- La2Sn2O5 (space group P-1, No. 2): r2SCAN+rVV10 net moment 0.00 μB/formula unit
- GdNbSe4 (space group C2/c): r2SCAN (remark: another spin order may be lower) net moment 7.00 μB/formula unit
- Fe15Pt (space group Pm-3m): r2SCAN net moment 40.69 μB/formula unit
- In23TcAs7Te24Se (space group Cm): r2SCAN+rVV10 net moment 0.00 μB/formula unit
- LiSr3Cd (space group Cmcm, No. 63): r2SCAN+rVV10 net moment 0.00 μB/formula unit
- RbFeCr2O8 (space group Pnma, No. 62): r2SCAN+U net moment 0.00 μB/formula unit
- AlGe3V8O16 (space group P-4m2, No. 115): r2SCAN net moment 0.00 μB/formula unit
- Ta2WC (space group P63/mmc, No. 194): PBE net moment 0.00 μB/formula unit
- rocksalt InAs (space group Fm-3m, No. 225): r2SCAN net moment 0.00 μB/formula unit
- CoNi4Ru3 (space group Cmm2, No. 35): r2SCAN (remark: another spin order may be lower) net moment 3.93 μB/formula unit
- RhCo (space group P-6m2, No. 187): revPBE net moment 2.52 μB/formula unit
- FeSc2TaS6 (space group Imma, No. 74): r2SCAN+rVV10 net moment 0.00 μB/formula unit
- OsRh15As8 (space group P-42m, No. 111): r2SCAN net moment 0.00 μB/formula unit
- MgGa2SiN4 (space group Pmn21, No. 31): r2SCAN net moment 0.00 μB/formula unit
- weberite-type Ba2U2O7: r2SCAN+U (remark: the magnetic order is undecided) net moment 0.00 μB/formula unit
- LiMnGe (space group F-43m, No. 216): r2SCAN net moment 4.00 μB/formula unit